{"formula": "Mg8Ga16OTe15Se16", "sg": "No. 1", "xc": "HSEsol", "cell volume V (Z = 1) [Å³]": 1537}